Computed values

crystal	symmetry	method	remark	result
Cd3S4Zn	P-43m	GGA-PBEsol	-	highest Γ-point phonon frequency of the simulation cell 298.1 1/cm
Mg2Sb2Sr	I4/mmm	r²SCAN	-	highest Γ-point phonon frequency of the simulation cell 315.8 1/cm
Ni3Sb	P63/mmc	PET-OMat-S (machine-learned potential)	-	highest Γ-point phonon frequency of the simulation cell 251.7 1/cm
Bi2BrISe2	Pm	rVV10	-	highest Γ-point phonon frequency of the simulation cell 166.5 1/cm; mixing enthalpy with respect to P21/m BiSeI and P21/m BiSeBr 0.298 meV/atom
CdPb2S4Sn	I4/mmm	PET-MAD-S 1.6 (machine-learned potential)	-	highest Γ-point phonon frequency of the simulation cell 254.1 1/cm; energy relative to the P4mm ordering 1.667 meV/atom
Y2Ag2Sn	P2/m	SevenNet-0 (machine-learned potential)	doubtful: it relaxed to a cell whose proportions differ from the given one's by over 8%	highest Γ-point phonon frequency of the simulation cell 163.4 1/cm